Formula; Case; Functional; Density of states within about 0.2 eV of the Fermi level [states/eV per atom]
trisilver tetroxide; (010)-oriented slab, about 9 Å thick; DFT (PBEsol); 0.605